Crystal & Space group & System & Functional & Remark & Result \\
\hline
CrSbSe$_{3}$ & Pnma & temp. 600 K & r2SCAN+rVV10 & - & lattice thermal conductivity κ$_{L}$ of an individual 100 nm crystallite along the a axis 0.58 W/(m·K); intragrain lattice thermal conductivity along b for a grain size of 100 nm 1.8 W/(m·K); intragranular κ$_{lat}$ along the c axis (grain size 100 nm) 0.40 W/(m·K) \\
Ca$_{3}$InP$_{3}$ & Pnma & vacant P site, growth environment most conducive to this defect, lattice site 4c (0.25, 0.25, 0.63) & r2SCAN with HSE06 band edges & further charges may be stable & defect formation energy E^f for a mid-gap Fermi level 1.08 eV \\
AgNiI4 & C2 & - & PBEsol+DMFT & - & maximum long-time d-shell magnetic moment in the paramagnetic phase 0.459 μB; largest instantaneous d-shell moment m$_{inst}$ 1.053 μB; quasiparticle mass renormalization 1.397 \\
BaCCuF$_{2}$O$_{3}$ & Pbcm & temp. 300 K & r2SCAN & - & 50% thermal conductivity accumulation frequency at 100 nm grain size 53 1/cm; 90% thermal conductivity accumulation frequency at 100 nm grain size 248 1/cm \\
AgBS$_{2}$ & I$\bar{4}$2d & - & r2SCAN & - & B$_{0}$ 99 GPa \\
NiO$_{3}$Pr & R$\bar{3}$c & - & HSE06 & 4f levels left out & theoretical band gap in one spin channel 3.86 eV \\
CuMg$_{2}$Sr & Cmcm & - & r2SCAN & - & abs. cross section per particle volume (small sphere in water, 400–700 nm) 19 μm²/μm³; abs. cross section per particle volume (small sphere in water, 700–1350 nm) 6.1 μm²/μm³ \\
F$_{5}$HfRb & Cmce & - & r2SCAN & - & electron polaron coupling constant α 11.5; average LO phonon energy 41 meV \\
tetragonal Ta$_{5}$Si$_{3}$(101) on top of trigonal AlPO$_{4}$(10$\bar{1}$0) & - & - & r2SCAN+rVV10 & - & shortest film–substrate distance 1.96 Å \\
CoLa$_{2}$NiO$_{6}$ & R$\bar{3}$ & - & AM05 & - & net magnetization 0.20 μB/atom \\
K4MnBr6 & R-3c & at 300 K & r2SCAN+U+rVV10 & - & κ$_{lat}$ 0.51 W/(m·K); isotope-pure lattice thermal conductivity (LTC) 0.51 W/(m·K); κ$_{L}$ at 100 nm grain size 0.47 W/(m·K); lattice contribution to the thermal diffusivity 0.40 mm²/s; isochoric volumetric heat capacity 1.28 MJ/(m³ K); heat-capacity-weighted phonon–phonon linewidth in per cent of frequency 6.8 \\
BeI$_{6}$Li$_{4}$ & Cc & - & r2SCAN+rVV10 & - & energy above the convex hull 11 meV atom⁻¹; crystal binding energy relative to isolated atoms 2.89 eV per atom; ρ 3.80 g/cc; formation energy with SOC -1.143 eV per atom \\
BiCuO2 & P21/m & Cu vacancy & HSE06 & - & (0/1−) acceptor level above the valence band 0.04 eV; (0/1−) acceptor level below the conduction band 1.79 eV \\
Ag$_{4}$S$_{4}$Ti & I$\bar{4}$2m & - & r2SCAN & - & in-plane (ab) hole effective mass 0.84 m_e \\
MgCdZn2O4 & I-4m2 & +2% biaxial strain in the (001) plane & HSE06 & - & theoretical min. direct gap 3.437 eV \\
AgAlP$_{2}$Se$_{6}$ & C2 & conduction electrons & r2SCAN + spin-orbit coupling & - & thermopower at 600 K for a doping level of 1e+18 cm⁻³ -456 μV K⁻¹; thermopower at 600 K for a doping level of 1e+19 cm⁻³ -267 μV K⁻¹; thermopower at 600 K for a doping level of 1e+20 cm⁻³ -145 μV K⁻¹; thermopower at 600 K for a doping level of 1e+21 cm⁻³ -100 μV K⁻¹ \\
Ce$_{2}$CrNa$_{2}$S$_{6}$ & C2/m & - & r2SCAN & - & nearest-neighbour bond length d(Cr–S) 2.46 Å; nearest-neighbour bond length d(Ce–S) 2.76 Å; nearest-neighbour bond length d(Na–S) 2.86 Å \\
Zr6C4As & Cmcm & - & r2SCAN & - & average Bader volume of Zr 13.4 Å³; average Bader volume of C 15.1 Å³; average Bader volume of As 25.5 Å³ \\
Li$_{3}$NbO$_{4}$(010) & P2/c & terminated by Li over LiO$_{2}$ & r2SCAN & - & surface energy 0.81 J m⁻² \\
Mg$_{4}$PtSn$_{3}$ & P4/mmm & - & r2SCAN & - & G 12.3 GPa; Young's modulus E 34.4 GPa; Poisson ratio (ν) 0.40; ρ 6.31 g/cc; bulk modulus −V(∂P/∂V) 57.8 GPa; universal anisotropy index A^U 0.43 \\
Al$_{4}$Au$_{4}$Ba & I4/m & - & r2SCAN & - & theoretical SOC-corrected band gap 0.00 eV \\
FeMn$_{2}$O$_{6}$Ta & R3 & - & r2SCAN+U & - & electron effective mass in the ab plane 13 m_e \\
Ag$_{3}$LiO$_{4}$ & P$\bar{4}$3n & - & r2SCAN & - & B$_{0}$ 127 GPa \\
Ti5Mn4Ru & P4/mmm & - & BEEF-vdW & - & electronic density of states near the Fermi level (within about 0.4 eV) 1.171 states/eV per atom; spin polarization near E$_{F}$ -16.53 %; largest atomic spin magnetic moment 0.744 μB \\